Simulation summary

We ran DFT (r2SCAN) on PdZn2 (space group No. 35) and found that its unit cell volume is 671.0 Å³ and its number of atoms in the cell is 48. When MgMnP (space group No. 129) is calculated with DFT (r2SCAN), the unit cell volume is 87.24 Å³, the number of formula units Z is 2 and the volume per atom is 14.54 Å³. When AgCuCl2 (space group No. 115) is calculated with PET-MAD-S 1.6+D3(BJ) (machine-learned potential), the conventional cell volume (Z = 1) is 76.76 Å³. When AlSn (space group No. 156) is calculated with DFT (PBE), the cell volume V is 91.96 Å³, the number of atoms in the cell is 4 and the volume per atom is 22.99 Å³. When ZrSn3Te7S (space group No. 6) is calculated with rev-vdW-DF2, the unit cell volume is 370.2 Å³, the number of formula units Z is 1 and the volume per atom is 30.85 Å³. We ran PBE+U on LiCr11O17 (space group No. 160) and found that its volume of the conventional unit cell (hexagonal axes, Z = 3) is 1125 Å³ and its volume per atom is 12.93 Å³. When TaRe3B2 (space group Fmm2) is calculated with DFT (r2SCAN), the unit-cell volume is 287.0 Å³, the number of atoms in the cell is 24 and the volume per atom is 11.96 Å³. We ran revPBE on KAsSe2 (space group No. 9) and found that its cell volume V (Z = 8) is 1212 Å³. We ran r2SCAN+rVV10 on CsICl6 (space group No. 15) and found that its conventional cell volume (Z = 4) is 948.5 Å³. We ran PET-MAD-S 1.6 (machine-learned potential) on Zn3SSe2 (space group No. 9) and found that its unit-cell volume (24 atoms) is 519.2 Å³ and its volume per atom is 21.63 Å³. We ran PET-OMat-S+D3(BJ) (machine-learned potential) on Cs2Ga2Te3S (space group P1) and found that its volume of the conventional unit cell is 302.6 Å³, its number of atoms in the cell is 8 and its volume per atom is 37.82 Å³. We ran r2SCAN+U+rVV10 on CsMnSeBr6 (space group No. 1) and found that its volume of the conventional unit cell is 302.6 Å³ and its number of formula units Z is 1. We ran PET-OMat-S (machine-learned potential) on CrTi3ZrN5 (space group No. 107) and found that its volume of the conventional unit cell (20 atoms) is 202.0 Å³. When GeTa2C2Sn (space group No. 119) is calculated with hybrid DFT (HSE06), the conventional cell volume is 208.9 Å³ and the number of atoms in the cell is 12. We ran DFT (r2SCAN) on CoAu5InSn (space group No. 6) (remark: doubtful) and found that its unit cell volume (Z = 1) is 144.5 Å³. When Ca2AsP7 (space group No. 1) is calculated with DFT (PBEsol), the cell volume (10 atoms) is 230.3 Å³ and the volume per atom is 23.03 Å³.